Simulation summary

HSE run on orthorhombic PbCd2O4 (Pbam) finished: calculated band gap = 1.16 eV; vs expt.: PbCd2O4 (amorphous): optical gap = 1.8 eV
HSE run on cotunnite HfO2 (Pnma) finished: calculated band gap = 5.01 eV; vs expt.: HfO2 (amorphous): band gap = 5.7 eV (electron energy loss spectroscopy)
r2SCAN+rVV10 run on monoclinic C3H4N4O2 (P2_1/c) finished: energy above hull = 247 meV/atom, cohesive energy = 4.70 eV/atom, density = 1.74 g/cm³
r²SCAN run on rhombohedral Zr3Fe7ZnAl (R3m) finished: plasma frequency = 1.24 eV, rms Fermi velocity = 1.49 ×10⁵ m/s, resistivity times mean free path = 51.9 ×10⁻¹⁶ Ω m², lowest plasma frequency = 1.03 eV, highest plasma frequency = 1.34 eV, resistivity times mean free path along best axis = 46.3 ×10⁻¹⁶ Ω m²
r2SCAN+U run on rhombohedral KRu3Mo2O14 (R-3m) finished: magnetisation with spins free to turn = 0.00 T, net moment per magnetic atom with spins free to turn = 0.00 μB
r²SCAN run on tetragonal Pd2PtAl3 (P4/mmm) finished: calculated band gap = 0.00 eV
HSE06 + SOC run on tetragonal LaAuSb2 (P4/nmm), free carriers (electrons) finished: Seebeck coefficient at 900 K (doping 1e+21 per cm³) = -13 μV/K
r2SCAN+U run on monoclinic Sr6Ca2Mn5Fe3O24 (P2) finished: states at the Fermi level per eV per atom of its element (Sr 4d) = 0.003, states at the Fermi level per eV per atom of its element (Ca 3d) = 0.003, states at the Fermi level per eV per atom of its element (Mn 3d) = 0.036, states at the Fermi level per eV per atom of its element (Fe 3d) = 0.14, states at the Fermi level per eV per atom of its element (O 2p) = 0.10